First-principles data

* Rb2Ra2V3F12 (space group P-3m1): r2SCAN+rVV10 (remark: the magnetic order is undecided) magnetic moment 0.00 μB/formula unit
* Zn₃Al₅SiSb₃Te₄ (space group #6): r2SCAN+rVV10 net magnetic moment 0.00 μB/formula unit
* Ba₃Rh (space group #71): r²SCAN total magnetic moment per formula unit 0.00 μB
* YHf₂Ga₉ (space group #123): r²SCAN total magnetic moment 0.00 μB/formula unit
* CrPCl (space group #156): LDA (remark: another spin order may be lower) magnetic moment 2.00 μB per formula unit
* MgMnIn₄Se₅S₃ (space group #1): PBEsol (remark: another spin order may be lower) total spin moment 4.89 μB/formula unit
* Gd₇Rh₃ (space group #186): r²SCAN total spin moment 53.63 μB/formula unit
* PbO-type iron telluride: r2SCANh (remark: in its own antiferromagnetic order) magnetic moment 0.00 μB/formula unit
* HfTaNb (space group #129): r²SCAN magnetic moment 0.00 μB per formula unit
* Ti₃Cr₂C₂N₃ (space group #160): r²SCAN (remark: another spin order may be lower) total spin moment 4.73 μB/formula unit
* Ba₂NiN₂ (space group #139): PBEsol (remark: other calculations of this phase find no net moment) total magnetic moment 1.98 μB/formula unit
* AlMoO₄ (space group #2): r2SCAN+U magnetic moment 0.00 μB/formula unit